Ni2Si (space group Fm-3m) | PET-OMat-S (machine-learned potential) | unit cell volume: 149.4 Å³ | number of atoms in the cell: 12 | volume per atom: 12.45 Å³
VNbCN (space group Pmm2) | DFT-r2SCAN | unit cell volume: 40.19 Å³ | number of atoms in the cell: 4
Mo3Al8 (space group C2/m) | DFT-r2SCAN | unit cell volume (Z = 2): 328.0 Å³
gamma-copper(I) chloride | DFT-PBEsol | unit cell volume (Z = 4): 148.5 Å³
Heusler Co2MnSb | MACE-MPA-0 (machine-learned potential) | unit cell volume: 215.3 Å³ | number of formula units Z: 4 | volume per atom: 13.46 Å³
TiCr4As3S (space group C2/m) | DFT-PBEsol | unit cell volume: 501.1 Å³ | number of atoms in the cell: 36
Li6TaTe4I3 (space group R3) | DFT-r2SCAN | unit cell volume (hexagonal axes, 42 atoms): 1369 Å³
CuFe2Cl8 (space group C2/m) | r²SCAN+U+rVV10 | unit cell volume (Z = 2): 543.6 Å³